intermetallic IrCuIn4 (space group No. 140) was studied in r2SCAN meta-GGA, where its ε1 at 633 nm equals -6.9 and its optical dielectric constant (imaginary part, 633 nm) equals 13.
Within r2SCAN meta-GGA, the (11-20) surface plane of lithium tin oxide Li4Sn3O8 (space group No. 166) is found to have a valence band maximum below the vacuum level of 6.18 eV.
the lanthanum tantalum oxide LaTa7O19 (space group No. 188) was studied in r2SCAN meta-GGA, where its static k value equals 39.0.
Ac3SiSe2 (space group No. 71) was studied in r²SCAN+rVV10, where its ε″ (interband, 3 eV) equals 5.5 and its ε″ (interband, 5 eV) equals 7.2.
Within HSE06 hybrid DFT, diffusion of zinc-site titanium via zinc vacancies in zinc telluride ZnTe (space group No. 216) (zinc-blende, q = 0) is found to have a three-dimensional migration energy of 1.19 eV and a highest transition-state energy among solute hops of 1.01 eV.
Within PBEsol+DMFT, RuCo2NiAl2 (space group P3m1) (at 7.5 GPa) is found to have a max. long-lived d moment (PM state) of 0.324 Bohr magnetons, a maximum instantaneous local moment of a d shell of 1.425 Bohr magnetons and a mass enhancement factor of 1.584.
Zn2GeSiN4 (space group I-42m) was studied in r²SCAN shifted to the HSE06 gap, where its static refractive index n(0) equals 2.19, its optical permittivity ε_opt equals 4.78, its real part of the complex refractive index at 589 nm equals 2.24, its optical anisotropy Δn in the long-wavelength limit equals 0.010, its birefringence Δn at 589 nm equals 0.003 and its Abbe number Vd equals 28.
Hg2SnGeAs2P2 (space group No. 5) was studied in PET-MAD-S 1.6 (machine-learned potential), where its volume per atom equals 25.4 Å³/atom.
Within r²SCAN+rVV10, monolayer zirconium trisulfide in contact with CuZn (110) is found to have an unrelaxed work of adhesion of 0.612 J/m2, an interlayer spacing at the contact of 2.63 Å, a work function Φ of the contact of 4.80 eV and an E_vac(with sheet) − E_vac(without sheet) of -0.133 eV.
Pb3Ge2Sn (space group No. 44) was studied in DFT-LDA, where its softest optical mode frequency at q = 0 (negative if unstable) equals 20.88 1/cm.
LaPd2Ga2 (space group I4/mmm) was studied in r2SCAN meta-GGA, where its C11 equals 133 GPa, its C12 equals 69.2 GPa, its C13 equals 92.9 GPa, its C33 equals 120 GPa, its C44 equals 25.6 GPa and its C66 equals 16.0 GPa.
Ba2FeSbS5 (space group No. 62) was studied in r²SCAN+rVV10, where its energy above hull (E_hull) equals 0.0 meV atom⁻¹, its cohesion energy equals 4.49 eV atom⁻¹, its D_calc equals 4.27 g cm⁻³ and its E_form (SOC) equals -1.424 eV atom⁻¹.
the magnesium platinum oxide Mg2Pt3O8 (space group No. 166) was studied in r2SCAN meta-GGA, where its per-atom electron population of the occupied Pt(5d) states equals 7.6, its mean energy of the filled platinum 5d states measured from the valence band edge equals -3.63 eV, its per-atom electron population of the occupied O(2p) states equals 5.0 and its mean energy of the filled oxygen 2p states measured from the valence band edge equals -3.78 eV.
Within r²SCAN+rVV10, defect chalcopyrite ZnAl2Te4 is found to have a per-atom electron population of the occupied Zn(3d) states of 10, a mean energy of the filled zinc 3d states measured from the valence band edge of -6.76 eV, a per-atom electron population of the occupied Al(3p) states of 1.8, a per-atom electron population of the occupied Te(5s) states of 1.7, a mean energy of the filled tellurium 5s states measured from the valence band edge of -10.84 eV and a per-atom electron population of the occupied Te(5p) states of 4.5.
Within r²SCAN+rVV10, La6Si2BiTe3 (space group No. 12) is found to have an unscreened Drude plasma energy of 2.55 eV, a lowest unscreened intraband plasma energy over electric-field directions of 2.38 eV, a lowest-energy plasmon of 0.67 eV, an interband threshold energy Eib of 0.69 eV, an energy width of the transparent range above the plasmon of 0.02 eV and an absorptance averaged over the solar spectrum in the opaque limit of 65 %.
Within r2SCAN meta-GGA, intermetallic V3Mn4Al (space group No. 47) is found to have a R(450 nm) of 49 %, a R(550 nm) of 50 %, a R(633 nm) of 52 % and a R(650 nm) of 53 %.
Within r2SCAN meta-GGA, the point defect Pb_Hf in a-Hf18.18Si18.18N18.18O45.45 (at.%) (Δμ_Pb = 0 (fcc), Δμ_Hf = 0 (hcp), EF − E_VBM = 0, site average) (remark: the same calculation in HSE06 failed its lab check in oxides; a learned potential made the glass) is found to have a ΔHf of the defect, charge state +1 of 8.05 eV, a ΔHf of the defect, charge state 0 of 8.31 eV, a ΔHf of the defect, charge state -1 of 9.24 eV and a ΔHf of the defect, charge state -2 of 10.07 eV.
BaCoV2O8 (space group P-3) was studied in r²SCAN+U, where its Ba-projected mean phonon frequency equals 82 1/cm, its Co-projected mean phonon frequency equals 343 1/cm, its V-projected mean phonon frequency equals 405 1/cm and its O-projected mean phonon frequency equals 437 1/cm.
Within r2SCAN meta-GGA, intermetallic La3PtIn (space group No. 12) is found to have a Fermi-level DOS including spin-orbit effects of 0.85 per eV per atom.
Within DFT (PBEsol), the barium vanadium palladium oxide BaV2PdO8 (space group No. 147) (biaxial ε∥ = +2%, (11-20) plane) is found to have a volume per atom of 14.4 Å³/atom.
Within r2SCAN meta-GGA, the calcium molybdenum boride CaMoB4 (space group No. 191) is found to have an ε″ (interband, 3 eV) of 16 and an ε″ (interband, 5 eV) of 8.2.
Within r2SCAN meta-GGA, the iron cobalt phosphide FeCoP (space group No. 189) is found to have an ε1 at 633 nm of -0.20 and an optical dielectric constant (imaginary part, 633 nm) of 27.
Within r2SCAN meta-GGA, SrIrPtAl5 (space group Imm2) is found to have a R(450 nm) of 48 %, a R(550 nm) of 51 %, a R(633 nm) of 62 % and a R(650 nm) of 63 %.
P-type transport in barium gallium aluminum oxide BaGaAlO4 (space group No. 5) was studied in r²SCAN+SOC, where its Seebeck coefficient at 600 K and a carrier concentration of 1e+18 cm⁻³ equals 766 uV/K, its Seebeck coefficient at 600 K and a carrier concentration of 1e+19 cm⁻³ equals 568 uV/K, its Seebeck coefficient at 600 K and a carrier concentration of 1e+20 cm⁻³ equals 371 uV/K and its Seebeck coefficient at 600 K and a carrier concentration of 1e+21 cm⁻³ equals 180 uV/K.
Nb3BrCl7 (space group No. 8) was studied in r²SCAN+rVV10, where its μ_0M_s equals 0.046 T.
C13H9NO2 (space group No. 4) was studied in r²SCAN+rVV10, where its volume per atom equals 9.4 Å³/atom.
Within HSE06 hybrid DFT, Rb2LiPbBr5 (space group Cmc21) is found to have a calculated electronic band gap of 3.83 eV.
Within DFT (PBEsol), the point defect Zn_Pt (next to 4 Co and 8 Pt) in intermetallic CoPt3 (space group No. 47) (x_Zn = 4.17%) is found to have a density of states within about 0.4 eV of the Fermi energy of 1.203 states/eV per atom, an electron spin polarization in an energy window around EF of -27.07 %, a total magnetization of the cell of 22.18 Bohr magnetons and a largest atomic spin magnetic moment of 1.963 Bohr magnetons.
Within r²SCAN+rVV10, a P41212 silica (001)/P21 HZO (001) [ferroelectric hafnia (100)] junction is found to have a work of interfacial separation of 3.19 J/m2, a shortest nearest-neighbour distance across the interface of 1.64 Å and an interfacial dipole of 1.36 eV.
Ge2Sb2Se5 (space group No. 164) was studied in r²SCAN+D4 with the gap of HSE06, with independent particles, where its 193 nm k value of the film equals 1.55 and its film RI at 193 nm equals 0.81.
Within r2SCAN meta-GGA, the barium cobalt zirconium fluoride Ba2CoZr3F20 (space group No. 1) is found to have a bulk modulus K of 41 GPa.
a-Ge24As32Te44 was studied in r²SCAN+rVV10 (remark: a learned potential made the glass; its conductivities tend to be high), where its Cahill–Pohl κ_min at 300 K equals 0.29 W/m·K, its Cahill-Pohl minimum thermal conductivity at high temperature equals 0.29 W/m·K, its longitudinal sound velocity equals 2.44 km s⁻¹ and its transverse acoustic velocity equals 1.35 km s⁻¹.